Tm₈Rh₅C₁₂ (space group C2/m) by r2SCAN -> cell volume V 693.0 Å³, number of formula units Z 2
Ni₃Co₂Sb(PO₄)₆ (space group P1) by r2SCAN+U -> volume of the unit cell 431.3 Å³, number of formula units Z 1, volume per atom 11.98 Å³
VSi₂O₆ (space group P-1) by r2SCAN+rVV10 -> conventional cell volume 218.3 Å³, number of atoms in the cell 18
Nb₅Se₂ (space group I4/mmm) by rVV10 -> unit cell volume 275.0 Å³, number of atoms in the cell 14
GeNbF₆ (space group Fm-3m) by SOGGA -> unit cell volume 589.8 Å³, number of atoms in the cell 32, volume per atom 18.43 Å³
InAlSe2 (space group C2/m) by SevenNet-0 (machine-learned potential) -> unit cell volume 504.4 Å³, number of formula units Z 4
divanadium pentoxide (space group P2₁/c) by r2SCAN -> unit cell volume 375.8 Å³, number of formula units Z 4, volume per atom 13.42 Å³
Ba₂CdZnO₂S₂ (space group P3m1) by r2SCAN+rVV10 -> unit cell volume 178.9 Å³, number of formula units Z 1
Ge₃Bi₂SeTe₅ (space group R3m) by r2SCAN+rVV10 -> volume of the conventional unit cell (hexagonal axes) 975.5 Å³, number of formula units Z 3
MgSi₂ (space group R-3m) by r2SCAN -> unit-cell volume (hexagonal axes) 172.4 Å³, number of formula units Z 3
SnSi₇ (space group P-43m) by PET-OMat-S (machine-learned potential) -> volume of the unit cell (8 atoms) 176.4 Å³
rock-salt sodium bromide by optB88-vdW -> conventional cell volume 213.5 Å³, number of atoms in the cell 8